Computed values

Ga2Al4Au3La3 (Cm) | DFT-r2SCAN | density of states within about 0.4 eV of the Fermi level 0.477 states/eV per atom
Ga4Sb3As (I-42m) | DFT-r2SCAN | volume 27.2 Å³ per atom